Computed values

1:2 ordered perovskite barium magnesium niobate, O-site N, reduced coordinates (0.5, 0, 0), position 3e / r2SCAN with HSE06 band edges / ε(−/0) − E_v 1.78 eV / E_c − ε(−/0) 2.50 eV
W₂Mn (P4/nmm) / r2SCAN / E_form 0.1 eV atom⁻¹
NbFeCoAl (F4̄3m) / r2SCAN / intraband plasma frequency 3.62 eV / rms band velocity at the Fermi level 4.79 ×10⁵ m/s / ρ_0 × λ 18.5 ×10⁻¹⁶ Ω m²
CaSc₂ZrO₆ (R3), shear strain of +2.4% between the [112̄0] and [0001] directions / r2SCAN0 / computed E_g^dir 7.319 eV
YIrGe₂ (Immm) / HSE06 + SOC / intrinsic a-axis conductivity normalised by the relaxation time τ at 300 K 420 ×10¹⁸ per Ω m s / intrinsic a-axis conductivity normalised by the relaxation time τ at 600 K 420 ×10¹⁸ per Ω m s / intrinsic a-axis conductivity normalised by the relaxation time τ at 900 K 420 ×10¹⁸ per Ω m s / b-axis electrical conductivity per relaxation time σ/τ of the undoped material at 300 K 85 ×10¹⁸ per Ω m s / b-axis electrical conductivity per relaxation time σ/τ of the undoped material at 600 K 87 ×10¹⁸ per Ω m s / b-axis electrical conductivity per relaxation time σ/τ of the undoped material at 900 K 90 ×10¹⁸ per Ω m s
La8Si5As (I-4), neutral As-on-Si antisite (site 1 of 2), 28-atom cell / r2SCAN / average displacement of first-nearest-neighbor atoms away from the defect site 0.013 Å / displacement d_max of the most displaced host atom 0.022 Å
Mg₈Ag₂In (C2/m) / r2SCAN / principal EFG component V_zz at the Ag site 4.63 ×10²¹ V/m² / η of the EFG at Ag 0.98 / principal EFG component V_zz at the In site 5.24 ×10²¹ V/m² / η of the EFG at In 0.08 / magnitude of the In quadrupole coupling constant 97.9 MHz / max. NQR freq. (In) 16.3 MHz
MnNbO₃F (P2₁/m) / r2SCAN+U shifted to the HSE06 gap / energy at which direct absorption first reaches 1 per micrometre 3.86 eV / computed E_onset − E_g 0.12 eV / energy at which direct absorption first reaches 10 per micrometre 4.16 eV / linear absorption coefficient (direct transitions, 589 nm) 0.00 per μm / ideal solar cell efficiency for a 0.5 μm thick absorber with direct absorption only 0.1 %
Cr₃Al (Pm3̄n), (111) surface, top layer a half layer of Cr, then Al / r2SCAN / directionally averaged tensile surface stress 0.9 N/m
SrMgGaSn₂ (I4̄m2) / r2SCAN / mean Bader basin volume V_Bader of Sr 21.7 Å³ / mean Bader basin volume V_Bader of Mg 7.6 Å³ / mean Bader basin volume V_Bader of Ga 26.5 Å³ / mean Bader basin volume V_Bader of Sn 40.1 Å³
Ge₂As₂Se₅ (P3̄m1) / r2SCAN / volume per atom 23 Å3/atom
Ca₂Cu₃Al (P6₃/mmc) / r2SCAN (remark: metallic, and in good metals electrons carry most of the heat) / K/μ 1.88 / longitudinal elastic wave velocity (v_l) 4.97 km/s / transverse sound velocity 2.77 km/s / Debye velocity 3.09 km/s / T_D 351 K / amorphous limit of the lattice thermal conductivity 0.85 W m-1 K-1
SrIrSb (Pnma) / r2SCAN / principal EFG component V_zz at the Sr site 3.34 ×10²¹ V/m² / η of the EFG at Sr 0.36 / magnitude of the Sr quadrupole coupling constant 24.6 MHz / max. NQR freq. (Sr) 4.06 MHz / principal EFG component V_zz at the Sb site 7.83 ×10²¹ V/m² / η of the EFG at Sb 0.21
Tl2VBr4 (Pbam) / r2SCAN+U+rVV10 / N_v at 300 K 5.4e+19 per cm³ / spacing between the uppermost valence band and the next one of like spin 0.00 eV / E_VBM − E_VBM(opposite spin) 1.20 eV
Pd₆Cu₂B (Fm3̄m) / r2SCAN / first-neighbor distance r(Pd–B) 2.03 Å / first-neighbor distance r(Pd–Cu) 2.80 Å
Na(C₂H₅O₂N)(NO₃) (glycine sodium nitrate) (Cc) / r2SCAN shifted to the HSE06 gap / principal refractive index at 589 nm (18° from a) 1.46 / index of refraction for b-polarized light (589 nm) 1.60 / principal index of refraction at λ = 589 nm with vibration direction 11° from c 1.61